Calculated properties

r²SCAN gives tetragonal W-Ir compound WIr₈ (I4/mmm, No. 139) a volume of 14.3 Å³ per atom. r²SCAN predicts that Eu2Tc2O7 (Fd-3m) has a unscreened plasma energy of free electrons of 0.58 eV, a lowest plasmon of 13.34 eV, a sunlight absorbed by an opaque piece of 80 %, a daylight through a 10 nm film of 76 % and a mean interband ε2 from 800 to 2500 nm of 3.3. r²SCAN predicts that Zn2(TeO3)F2 (Pnma) has an electrons per atom (filled shells, O 2p) of 5.1, a band centre from the valence band top (filled shells, O 2p) of -2.69 eV, an electrons per atom (filled shells, F 2p) of 5.8 and a band centre from the valence band top (filled shells, F 2p) of -3.53 eV. r2SCAN+U+rVV10 gives hexagonal thallium tungsten chloride (Tl₃W₂Cl₉) (P6₃/mmc, No. 194) a nearest neighbours (W–Cl) of 2.41 Å and a nearest neighbours (Tl–Cl) of 3.25 Å. r²SCAN gives cubic calcium lead oxide (Ca₆PbO₈) (Fm3̄m, No. 225) a volume of 14.7 Å³ per atom. r²SCAN gives trigonal BaGeIrO₆ (P312, No. 149) (at 600 K) a lattice thermal conductivity (a) of 3.3 W/(m K), a lattice thermal conductivity (b) of 3.3 W/(m K) and a lattice thermal conductivity (c) of 1.7 W/(m K). r2SCAN+D3(BJ) predicts that V substituting for Ta in Ta2Pd9Te (P4/mmm) (1 in 4) has a density of states within about 0.4 eV of the Fermi level of 0.415 states/eV per atom, a spin polarisation near the Fermi level of 21.18 %, a net spin moment of the cell of 1.966 μB and a largest spin moment on one atom of 1.876 μB. r2SCAN+U predicts that triclinic CaCrC₂O₆ (P1̄, No. 2) has a Neel temperature of 2.4 K, a mean field temperature of 5.6 K, a Curie Weiss temperature of -1.4 K, a magnon bandwidth of 0.98 meV, a fastest magnon speed of 0.41 km/s and a slowest magnon speed of 0.07 km/s. r2SCAN+rVV10 gives barium molybdate (112) [I4₁/a] on Ba₃W₂O₉(112̄3) [R3̄c] a work of separation of 0.804 J/m², a shortest distance across of 2.15 Å and an interface dipole of -0.0240 eV. r²SCAN predicts that orthorhombic strontium chromium nitride (Sr₃CrN₄) (Pbca, No. 61) has a field gradient Vzz (Cr) of -1.20 ×10²¹ V/m², a field gradient's asymmetry (Cr) of 0.69, a quadrupole coupling size (Cr) of 4.34 MHz and a highest NQR line (Cr) of 2.34 MHz. r2SCAN+rVV10 gives monoclinic rubidium holmium yttrium sulfide (Rb₃Ho₂YS₆) (C2/m, No. 12) a mean Bader basin volume (Rb) of 26.9 Å³, a mean Bader basin volume (Ho) of 15.4 Å³, a mean Bader basin volume (Y) of 14.6 Å³ and a mean Bader basin volume (S) of 32.4 Å³. r2SCAN+rVV10 with HSE06 band edges gives an As atom occupying a Te lattice site in rhombohedral indium telluride (InTe) (R3̄m, No. 166) (in the growth that favours it most) a formation energy with Fermi level at valence band top (charge 0) of 0.87 eV and a formation energy with Fermi level at valence band top (charge -1) of 0.89 eV. r²SCAN predicts that hexagonal La-Al compound LaAl₂ (P6/mmm, No. 191) has a colour CIELAB (L*) of 74, a colour CIELAB (a*) of 0.00, a colour CIELAB (b*) of -4 and a colour CIELAB (C*) of 4. r²SCAN predicts that orthorhombic protactinium cobalt phosphide (PaCo₅P₂) (Immm, No. 71) has a colour CIELAB (L*) of 81, a colour CIELAB (a*) of -2, a colour CIELAB (b*) of 5 and a colour CIELAB (C*) of 5. r²SCAN predicts that orthorhombic barium thulium zinc oxide (BaTm₂ZnO₅) (Pnma, No. 62) (at 600 K) has a median free path (heat carriers) of 22 nm, a median speed (heat carriers) of 2.8 km/s and a median lifetime (heat carriers) of 6.7 ps. r²SCAN gives monoclinic Nb-W-Mo compound NbWMo₃ (C2/m, No. 12) a states at Fermi level with spin-orbit coupling of 0.46 per eV per atom.